crystal, symmetry, functional, result
As2 Cs1 O8 Ta1, C2/m, HSE, cell volume V (Z = 2) 446.8 Å³
Ba1 Ca1 Te2, P4/mmm, PET-OMAD-S+D3(BJ) (machine-learned potential), cell volume V 142.3 Å³; number of formula units Z 1
Mo1 Si6 Ti2, C222, GGA-PBEsol, cell volume V 244.2 Å³; number of atoms in the cell 18; volume per atom 13.57 Å³
Rb, Im-3m, vdW-DF2, cell volume V 170.2 Å³; number of atoms in the cell 2; volume per atom 85.12 Å³